Within GGA-PBE, HCC–Si–Si–OCH3 dimers at −1% strain is found to have a strain and crowding energy of 0.16 eV per dimer and an ionisation energy of 3.60 eV. H–Si–Si–CCH dimers at −0.5% strain was studied in GGA-PBE, where its strain and crowding energy equals 0.03 eV per dimer and its ionisation energy equals 4.10 eV. the O-bridged dimer H3CO–Si–O–Si(NH)–CN (strain ε = +1.5%) was studied in GGA-PBE, where its strain and crowding energy equals 0.70 eV per dimer and its ionisation energy equals 5.75 eV.